With r2SCAN+rVV10, we obtain for La5Bi4Te (Immm) a lightness in the CIE L*a*b* color space of 68, an a* value of 0.00, a b* coordinate in CIELAB colour space of 0.00 and a chroma in the CIE L*a*b* colour space of 0.00. Calculations on cubic CuAl (Pm3̄m, #221) with DFT (r2SCAN) yield a lightness in the CIE L*a*b* color space of 91, an a* value of -1, a b* coordinate in CIELAB colour space of -1 and a chroma in the CIE L*a*b* colour space of 2. With DFT (r2SCAN), we obtain for cubic NiRuAs (F4̄3m, #216) a lightness in the CIE L*a*b* color space of 77, an a* value of 1, a b* coordinate in CIELAB colour space of 9 and a chroma in the CIE L*a*b* colour space of 9. With DFT (r2SCAN), we obtain for tetragonal TiMn₄Al₃ (P4/mmm, #123) a lightness in the CIE L*a*b* color space of 76, an a* value of 0.00, a b* coordinate in CIELAB colour space of 4 and a chroma in the CIE L*a*b* colour space of 4.